crystal; symmetry; functional; remark; result
CoPd7; Fm-3m; WC; doubtful: the cell isn't fully relaxed; "volume of the unit cell 454.8 Å³; number of formula units Z 4"
Cu2Hg2In2TeS5; P1; r2SCAN+D3(BJ)+SOC; -; "volume of the conventional unit cell 284.4 Å³; number of formula units Z 1"
CaPt; R3̄m, rhombohedral; r2SCAN+rVV10; -; "cell volume V (hexagonal axes) 346.0 Å³; number of atoms in the cell 12; volume per atom 28.83 Å³"
BiCuInSe₄; P3̄m1, trigonal; r2SCAN+rVV10; -; "conventional cell volume 373.8 Å³; number of formula units Z 2; volume per atom 26.70 Å³"
Cr₂B₃; Cmcm, orthorhombic; BEEF-vdW; -; "cell volume 156.8 Å³; number of formula units Z 4"
KAgThS₃; Cmcm, orthorhombic; DFT (r2SCAN); -; "volume of the unit cell 634.3 Å³; number of atoms in the cell 24"
Nb₂FeB₂; P4/mbm, tetragonal; DFT (r2SCAN); -; unit-cell volume (Z = 2) 114.3 Å³
Ti2TaNbCo12; P4/mmm; SevenNet-0 (machine-learned potential); -; "cell volume 189.5 Å³; number of formula units Z 1"
Na2H(OH); P2/m; DFT-PBE; -; unit-cell volume (Z = 4) 284.8 Å³
La₂Sc₂HfZrPt₄; C222, orthorhombic; DFT (r2SCAN); -; "cell volume 460.4 Å³; number of formula units Z 2"
CV₂; P3̄m1, trigonal; MACE-MPA-0 (machine-learned potential); -; "unit cell volume 32.68 Å³; number of atoms in the cell 3"
AgRhSnS₃; Cmcm, orthorhombic; DFT (r2SCAN); -; "cell volume V 501.8 Å³; number of atoms in the cell 24"
BaEuAl₄O₈; P3̄1m, trigonal; DFT (r2SCAN); -; unit cell volume (Z = 1) 189.8 Å³
Cs2RbBiF6; R3; DFT-PBEsol; -; "cell volume V (hexagonal axes) 729.0 Å³; number of formula units Z 3"
Sr₂PdO₃; Immm, orthorhombic; r2SCAN+rVV10; -; "unit cell volume 178.4 Å³; number of formula units Z 2"
WSiO₄; I4̄m2, tetragonal; PET-OMat-S (machine-learned potential); -; "conventional cell volume (Z = 2) 211.4 Å³; volume per atom 17.61 Å³"